Calculated properties

r2SCAN+rVV10 predicts that IrTe2I (Pca21) has a conventional cell volume (16 atoms) of 439.8 Å³. MS2 gives chalcopyrite AgInS2 a unit cell volume (Z = 4) of 393.4 Å³. PBE predicts that LaBiTi2O6 (P4/mmm) has a unit cell volume of 125.6 Å³ and a number of formula units Z of 1. PBEsol gives GdPtBi (F-43m) a conventional cell volume of 298.8 Å³ and a number of atoms in the cell of 12. PBE gives Hf3ZrN4 (Cmmm) a volume of the conventional unit cell of 188.5 Å³ and a number of formula units Z of 2. PW91 gives PbBi (P4/mmm) a volume of the conventional unit cell (Z = 1) of 64.46 Å³ and a volume per atom of 32.23 Å³. r2SCAN+rVV10 predicts that Li2PbTeO6 (R3) has a cell volume (hexagonal axes) of 344.7 Å³ and a number of formula units Z of 3. PET-MAD-S 1.6 (machine-learned potential) predicts that HfNbCN (P4/mmm) has a cell volume V (Z = 1) of 45.94 Å³. PET-OMat-S (machine-learned potential) gives AlMoCo2 (Cmmm) a volume of the conventional unit cell of 100.3 Å³ and a number of atoms in the cell of 8. r²SCAN gives Hf2Ta5Ga (P4/mmm) a cell volume of 148.6 Å³ and a number of atoms in the cell of 8. r²SCAN predicts that Ag4CaBi2 (R-3m) has a unit cell volume (hexagonal axes) of 491.3 Å³ and a number of atoms in the cell of 21. r²SCAN gives MgMn6Sn6 (P6/mmm) a conventional cell volume (Z = 1) of 248.0 Å³. PBEsol gives face-centered tetragonal In a volume of the unit cell of 51.17 Å³ and a number of atoms in the cell of 2. r²SCAN gives Pt5Al2O4 (P3m1) a cell volume of 130.5 Å³, a number of atoms in the cell of 11 and a volume per atom of 11.86 Å³. rev-vdW-DF2 gives PbGeO2 (P4/nmm) a conventional cell volume of 141.0 Å³, a number of formula units Z of 2 and a volume per atom of 17.62 Å³. MS0 predicts that ordered Ba0.5Sr0.5Mg2 (F-43m) has a conventional cell volume (24 atoms) of 789.4 Å³ and a volume per atom of 32.89 Å³. r²SCAN predicts that V2IrCu (P4/mmm) has a unit cell volume of 52.73 Å³ and a number of formula units Z of 1. r²SCAN gives Pr3GeO5(PO4) (P21/c) a unit-cell volume of 780.6 Å³ and a number of atoms in the cell of 56. SevenNet-0 (machine-learned potential) predicts that K2ZrTeO6 (Fm-3m) has a unit cell volume of 541.4 Å³ and a number of atoms in the cell of 40. PET-OMat-S (machine-learned potential) gives AgNiZn2 (P4/mmm) a volume of the conventional unit cell of 56.09 Å³ and a number of formula units Z of 1. r²SCAN predicts that Ra3Fe2ZrTi2Ge2N6 (P4/nmm) has a unit cell volume of 537.0 Å³, a number of formula units Z of 2 and a volume per atom of 16.78 Å³. PBEsol predicts that Al2GaP2As (P3m1) has a unit cell volume of 129.2 Å³ and a number of atoms in the cell of 6. SevenNet-0 (machine-learned potential) predicts that Hf2Sn2S7Se (Cm) has a volume of the conventional unit cell (24 atoms) of 579.6 Å³ and a volume per atom of 24.15 Å³. PBEsol predicts that KCd2Zn2As3 (R-3m) has a volume of the unit cell (hexagonal axes) of 570.8 Å³ and a number of atoms in the cell of 24.